vdW-DF-C09 run on Sr2CdO3 [I4/mmm] finished: unit cell volume (12 atoms) = 186.0 Å³
PBE run on Sc6InGa2N9 [#162] finished: volume of the conventional unit cell (Z = 1) = 203.8 Å³